Calculated properties

Compound	Symmetry	System	Theory	Remark	Result
antiperovskite Ca3BiN	Pm-3m	electrons	HSE06+SOC	-	Seebeck coefficient at 900 K (doping 1e+18 per cm³) -243 μV/K; Seebeck coefficient at 900 K (doping 1e+19 per cm³) -360 μV/K; Seebeck coefficient at 900 K (doping 1e+20 per cm³) -187 μV/K; Seebeck coefficient at 900 K (doping 1e+21 per cm³) -59 μV/K
Cu2MoO4	Fd-3m	holes	HSE06+SOC	-	Seebeck coefficient at 900 K (doping 1e+18 per cm³) 899 μV/K; Seebeck coefficient at 900 K (doping 1e+19 per cm³) 700 μV/K; Seebeck coefficient at 900 K (doping 1e+20 per cm³) 502 μV/K; Seebeck coefficient at 900 K (doping 1e+21 per cm³) 306 μV/K
CuAu-ordered CuInTe2	P-4m2	holes	HSE06+SOC	-	Seebeck coefficient at 900 K (doping 1e+18 per cm³) 150 μV/K; Seebeck coefficient at 900 K (doping 1e+19 per cm³) 388 μV/K; Seebeck coefficient at 900 K (doping 1e+20 per cm³) 213 μV/K; Seebeck coefficient at 900 K (doping 1e+21 per cm³) 84 μV/K
Ga3AlP4	I-42m	electrons	HSE06+SOC	-	Seebeck coefficient at 900 K (doping 1e+18 per cm³) -663 μV/K; Seebeck coefficient at 900 K (doping 1e+19 per cm³) -465 μV/K; Seebeck coefficient at 900 K (doping 1e+20 per cm³) -272 μV/K; Seebeck coefficient at 900 K (doping 1e+21 per cm³) -116 μV/K
Bi2TeS2	R3m	conduction-band electrons	HSE06+SOC	-	Seebeck coefficient at 900 K (doping 1e+18 per cm³) -112 μV/K; Seebeck coefficient at 900 K (doping 1e+19 per cm³) -193 μV/K; Seebeck coefficient at 900 K (doping 1e+20 per cm³) -129 μV/K
Na3B3O4(OH)4	Cc	conduction-band electrons	r²SCAN+SOC	-	Seebeck coefficient at 900 K (doping 1e+18 per cm³) -560 μV/K; Seebeck coefficient at 900 K (doping 1e+19 per cm³) -363 μV/K; Seebeck coefficient at 900 K (doping 1e+20 per cm³) -177 μV/K
AgBiCr4O14	I4	holes in the valence band	r²SCAN+SOC	The holes are so heavy that they may hop rather than move in bands, which the calculation assumes	Seebeck coefficient at 900 K (doping 1e+18 per cm³) 802 μV/K; Seebeck coefficient at 900 K (doping 1e+19 per cm³) 611 μV/K; Seebeck coefficient at 900 K (doping 1e+20 per cm³) 412 μV/K; Seebeck coefficient at 900 K (doping 1e+21 per cm³) 211 μV/K
Bi2Ti4O11	C2/m	electrons	r²SCAN+SOC	-	Seebeck coefficient at 900 K (doping 1e+18 per cm³) -750 μV/K; Seebeck coefficient at 900 K (doping 1e+19 per cm³) -552 μV/K; Seebeck coefficient at 900 K (doping 1e+20 per cm³) -354 μV/K; Seebeck coefficient at 900 K (doping 1e+21 per cm³) -162 μV/K
Rb3(B12H12)Br	R-3m	holes in the valence band	r²SCAN+SOC	-	Seebeck coefficient at 900 K (doping 1e+18 per cm³) 789 μV/K; Seebeck coefficient at 900 K (doping 1e+19 per cm³) 591 μV/K; Seebeck coefficient at 900 K (doping 1e+20 per cm³) 392 μV/K; Seebeck coefficient at 900 K (doping 1e+21 per cm³) 191 μV/K
HgZnS2	I-42d	electrons	HSE06+SOC	-	Seebeck coefficient at 900 K (doping 1e+18 per cm³) -397 μV/K; Seebeck coefficient at 900 K (doping 1e+19 per cm³) -209 μV/K; Seebeck coefficient at 900 K (doping 1e+20 per cm³) -75 μV/K
CaCu2O4	I41/a	holes	r²SCAN+SOC	The undoped crystal's own electrons and holes change the coefficient by 10 μV/K or more up to 10¹⁸ per cm³ at 600 K and up to 10¹⁹ at 900 K, and the second set's often at heavier doping and lower temperature too. Those values, of which some even have their sign reversed, hang on the gap, and on giving electrons and holes the same relaxation time. r2SCAN usually makes a gap too narrow; The holes are so heavy that they may hop rather than move in bands, which the calculation assumes	Seebeck coefficient at 900 K (doping 1e+18 per cm³) -284 μV/K; Seebeck coefficient at 900 K (doping 1e+19 per cm³) 229 μV/K; Seebeck coefficient at 900 K (doping 1e+20 per cm³) 469 μV/K; Seebeck coefficient at 900 K (doping 1e+21 per cm³) 278 μV/K
AgCd2AlTe4	I-42m	holes	r²SCAN+SOC	-	Seebeck coefficient at 900 K (doping 1e+18 per cm³) 649 μV/K; Seebeck coefficient at 900 K (doping 1e+19 per cm³) 452 μV/K; Seebeck coefficient at 900 K (doping 1e+20 per cm³) 261 μV/K; Seebeck coefficient at 900 K (doping 1e+21 per cm³) 103 μV/K
double perovskite strontium magnesium molybdenum oxide	I4/m	holes in the valence band	HSE06+SOC	-	Seebeck coefficient at 900 K (doping 1e+18 per cm³) 841 μV/K; Seebeck coefficient at 900 K (doping 1e+19 per cm³) 643 μV/K; Seebeck coefficient at 900 K (doping 1e+20 per cm³) 445 μV/K; Seebeck coefficient at 900 K (doping 1e+21 per cm³) 248 μV/K
CuInTiS4	Imma	holes	r²SCAN+SOC	The undoped crystal's own electrons and holes change the coefficient by 10 μV/K or more up to 10¹⁹ per cm³ at 300 K, up to 10²⁰ at 600 K and up to 10²¹ at 900 K, and the second set's often at heavier doping and lower temperature too. Those values hang on the gap, and on giving electrons and holes the same relaxation time. r2SCAN can close a real gap. HSE06 gives these bands a gap of 0.58 eV	Seebeck coefficient at 900 K (doping 1e+18 per cm³) 15 μV/K; Seebeck coefficient at 900 K (doping 1e+19 per cm³) 22 μV/K; Seebeck coefficient at 900 K (doping 1e+20 per cm³) 87 μV/K; Seebeck coefficient at 900 K (doping 1e+21 per cm³) 148 μV/K
CsCa(NO2)3	R3	holes in the valence band	HSE06+SOC	The holes are so heavy that they may hop rather than move in bands, which the calculation assumes	Seebeck coefficient at 900 K (doping 1e+18 per cm³) 858 μV/K; Seebeck coefficient at 900 K (doping 1e+19 per cm³) 660 μV/K; Seebeck coefficient at 900 K (doping 1e+20 per cm³) 462 μV/K; Seebeck coefficient at 900 K (doping 1e+21 per cm³) 263 μV/K
Ge4Se3S	Pmn21	electrons	r²SCAN+SOC	The undoped crystal's own electrons and holes change the coefficient by 10 μV/K or more up to 10¹⁸ per cm³ at 900 K, and the second set's often at heavier doping and lower temperature too. Those values hang on the gap, and on giving electrons and holes the same relaxation time. r2SCAN usually makes a gap too narrow. HSE06 gives these bands a gap of 1.11 eV	Seebeck coefficient at 900 K (doping 1e+18 per cm³) -400 μV/K; Seebeck coefficient at 900 K (doping 1e+19 per cm³) -504 μV/K; Seebeck coefficient at 900 K (doping 1e+20 per cm³) -318 μV/K; Seebeck coefficient at 900 K (doping 1e+21 per cm³) -150 μV/K
Ag3WO3F3	R3	conduction-band electrons	r²SCAN+SOC	-	Seebeck coefficient at 900 K (doping 1e+18 per cm³) -593 μV/K; Seebeck coefficient at 900 K (doping 1e+19 per cm³) -396 μV/K; Seebeck coefficient at 900 K (doping 1e+20 per cm³) -207 μV/K; Seebeck coefficient at 900 K (doping 1e+21 per cm³) -70 μV/K
ScAlF6	Fm-3m	holes in the valence band	r²SCAN+SOC	-	Seebeck coefficient at 900 K (doping 1e+18 per cm³) 896 μV/K; Seebeck coefficient at 900 K (doping 1e+19 per cm³) 698 μV/K; Seebeck coefficient at 900 K (doping 1e+20 per cm³) 499 μV/K; Seebeck coefficient at 900 K (doping 1e+21 per cm³) 300 μV/K
tritin tetraoxide (Sn3O4)	P42/mbc	holes in the valence band	r²SCAN+SOC	-	Seebeck coefficient at 900 K (doping 1e+18 per cm³) 758 μV/K; Seebeck coefficient at 900 K (doping 1e+19 per cm³) 559 μV/K; Seebeck coefficient at 900 K (doping 1e+20 per cm³) 361 μV/K; Seebeck coefficient at 900 K (doping 1e+21 per cm³) 165 μV/K
Cs2Pt3S4	Fmmm	holes	HSE06+SOC	-	Seebeck coefficient at 900 K (doping 1e+18 per cm³) 749 μV/K; Seebeck coefficient at 900 K (doping 1e+19 per cm³) 551 μV/K; Seebeck coefficient at 900 K (doping 1e+20 per cm³) 354 μV/K; Seebeck coefficient at 900 K (doping 1e+21 per cm³) 168 μV/K
ZnGa4As4S	R3m	conduction-band electrons	HSE06+SOC	-	Seebeck coefficient at 900 K (doping 1e+18 per cm³) -405 μV/K; Seebeck coefficient at 900 K (doping 1e+19 per cm³) -242 μV/K; Seebeck coefficient at 900 K (doping 1e+20 per cm³) -163 μV/K
Na3BiO(OH)4·2H2O	P-1	conduction-band electrons	HSE06+SOC	-	Seebeck coefficient at 900 K (doping 1e+18 per cm³) -711 μV/K; Seebeck coefficient at 900 K (doping 1e+19 per cm³) -512 μV/K; Seebeck coefficient at 900 K (doping 1e+20 per cm³) -314 μV/K; Seebeck coefficient at 900 K (doping 1e+21 per cm³) -111 μV/K
okayamalite (Ca2SiB2O7)	-	conduction-band electrons	HSE06+SOC	-	Seebeck coefficient at 900 K (doping 1e+18 per cm³) -566 μV/K; Seebeck coefficient at 900 K (doping 1e+19 per cm³) -369 μV/K; Seebeck coefficient at 900 K (doping 1e+20 per cm³) -183 μV/K; Seebeck coefficient at 900 K (doping 1e+21 per cm³) -61 μV/K
YBi(AsO4)2	I-4m2	holes in the valence band	r²SCAN+SOC	-	Seebeck coefficient at 900 K (doping 1e+18 per cm³) 702 μV/K; Seebeck coefficient at 900 K (doping 1e+19 per cm³) 504 μV/K; Seebeck coefficient at 900 K (doping 1e+20 per cm³) 307 μV/K; Seebeck coefficient at 900 K (doping 1e+21 per cm³) 120 μV/K
vacancy-ordered double perovskite Cs2PtCl6	Fm-3m	electrons	HSE06+SOC	-	Seebeck coefficient at 900 K (doping 1e+18 per cm³) -698 μV/K; Seebeck coefficient at 900 K (doping 1e+19 per cm³) -500 μV/K; Seebeck coefficient at 900 K (doping 1e+20 per cm³) -303 μV/K; Seebeck coefficient at 900 K (doping 1e+21 per cm³) -119 μV/K
Ba(BF4)F	Pmn21	conduction-band electrons	HSE06+SOC	-	Seebeck coefficient at 900 K (doping 1e+18 per cm³) -571 μV/K; Seebeck coefficient at 900 K (doping 1e+19 per cm³) -374 μV/K; Seebeck coefficient at 900 K (doping 1e+20 per cm³) -188 μV/K; Seebeck coefficient at 900 K (doping 1e+21 per cm³) -73 μV/K